When Ni<sub>12</sub>Ga<sub>3</sub>Al [P4/mmm, no. 123] is calculated with r2SCAN, the conventional cell volume (16 atoms) is 176.8 Å³. We ran r²SCAN+rVV10 on AlZrMoS<sub>5</sub> [R3m, no. 160] and found that its conventional cell volume (hexagonal axes, Z = 24) is 3775 Å³ and its volume per atom is 19.66 Å³. We ran BLYP on beta-uranium(VI) oxide (remark: it relaxed far from the starting structure) and found that its conventional cell volume (40 atoms) is 686.4 Å³. We ran SevenNet-l3i5 (machine-learned potential) on Ba2MnB2O6 [R-3m] (remark: not the ground state) and found that its conventional cell volume (hexagonal axes) is 445.7 Å³, its number of formula units Z is 3 and its volume per atom is 13.50 Å³. When BaAl2TiO6 [R32] is calculated with PBE, the conventional cell volume (hexagonal axes) is 335.5 Å³ and the number of formula units Z is 3. We ran PBE+U on manganese chromate [Cmcm, no. 63] and found that its conventional cell volume is 326.4 Å³ and its number of atoms in the cell is 24. We ran r2SCAN on tantalum hemicarbide [Pnma, no. 62] and found that its conventional cell volume (Z = 4) is 165.9 Å³. When L12 Pt<sub>3</sub>Ag is calculated with r2SCAN, the conventional cell volume is 62.44 Å³ and the number of formula units Z is 1. When Ni<sub>6</sub>CuAu [P2/m, no. 10] is calculated with PBEsol, the conventional cell volume (Z = 1) is 91.46 Å³ and the volume per atom is 11.43 Å³. We ran MACE-MPA-0 (machine-learned potential) on SrPbHgO2Cl2 [Cm] and found that its conventional cell volume (Z = 2) is 323.7 Å³ and its volume per atom is 23.12 Å³. When Ti2Pt6B [Fm-3m] is calculated with WC, the conventional cell volume is 524.5 Å³ and the number of formula units Z is 4. We ran r²SCAN+rVV10 on příbramite (copper antimony diselenide) and found that its conventional cell volume (Z = 4) is 376.8 Å³. We ran r2SCAN on Ba<sub>2</sub>HfO<sub>4</sub> [I4/mmm, no. 139] and found that its conventional cell volume is 234.1 Å³ and its number of formula units Z is 2. When RhIrNiAl [R3m, no. 160] is calculated with PBE, the conventional cell volume (hexagonal axes, 24 atoms) is 325.2 Å³. We ran r²SCAN+rVV10 on Sr<sub>6</sub>Br<sub>7</sub>Cl<sub>5</sub> [Amm2, no. 38] and found that its conventional cell volume (Z = 2) is 1298 Å³. We ran rev-vdW-DF2 on BaNi<sub>3</sub>Li<sub>2</sub> [P6/mmm, no. 191] and found that its conventional cell volume is 94.13 Å³, its number of formula units Z is 1 and its volume per atom is 15.69 Å³. When GePbCSn [P3m1, no. 156] is calculated with MACE-MPA-0 (machine-learned potential), the conventional cell volume (4 atoms) is 91.57 Å³ and the volume per atom is 22.89 Å³. We ran HISS on Sb<sub>3</sub>GaN<sub>4</sub> [P3m1, no. 156] and found that its conventional cell volume (Z = 1) is 120.0 Å³ and its volume per atom is 15.00 Å³. We ran r2SCAN on SrMgAgZn [R3m] and found that its conventional cell volume (hexagonal axes, 12 atoms) is 311.6 Å³. We ran r2SCAN on Ba2In2Sb3 [C2/m] and found that its conventional cell volume is 1018 Å³, its number of formula units Z is 4 and its volume per atom is 36.37 Å³. When SrSnHf<sub>2</sub>O<sub>6</sub> [Pmm2, no. 25] is calculated with MACE-MPA-0 (machine-learned potential), the conventional cell volume (Z = 1) is 144.9 Å³. When Sn<sub>2</sub>BiNbO<sub>6</sub> [R3, no. 146] is calculated with rev-vdW-DF2, the conventional cell volume (hexagonal axes) is 533.8 Å³ and the number of atoms in the cell is 30. When SbSeCl [C2/m, no. 12] is calculated with r²SCAN+D3(BJ), the conventional cell volume (12 atoms) is 330.0 Å³. When AuPbAs [P2<sub>1</sub>3, no. 198] is calculated with r2SCAN, the conventional cell volume is 285.8 Å³, the number of atoms in the cell is 12 and the volume per atom is 23.82 Å³. We ran LDA on Li<sub>2</sub>MgZnAs<sub>2</sub> [P-4m2, no. 115] and found that its conventional cell volume is 105.2 Å³ and its number of formula units Z is 1. When y-yttrium pyrosilicate is calculated with r2SCAN, the conventional cell volume is 282.7 Å³, the number of formula units Z is 2 and the volume per atom is 12.85 Å³. We ran r²SCAN+U on Cu<sub>3</sub>ZnV<sub>4</sub>O<sub>14</sub> [P1, no. 1] and found that its conventional cell volume is 293.3 Å³ and its number of formula units Z is 1. We ran r2SCAN on Ca<sub>2</sub>ZnSi [Amm2, no. 38] and found that its conventional cell volume (8 atoms) is 201.1 Å³ and its volume per atom is 25.14 Å³. When infinite-layer CaFeO<sub>2</sub> [P4/mmm, no. 123] is calculated with SCAN (remark: doubtful), the conventional cell volume (4 atoms) is 47.50 Å³. When BaSrLaCa3 [I4/mmm] is calculated with HSE12s, the conventional cell volume (Z = 4) is 1171 Å³. When TaTiNb<sub>2</sub>O<sub>8</sub> [Pmmm, no. 47] is calculated with MACE-MPA-0 (machine-learned potential), the conventional cell volume (Z = 1) is 142.8 Å³. When Zn<sub>3</sub>Al<sub>4</sub>Ga [R-3m, no. 166] is calculated with MACE-MPA-0 (machine-learned potential), the conventional cell volume (hexagonal axes) is 391.5 Å³ and the number of formula units Z is 3.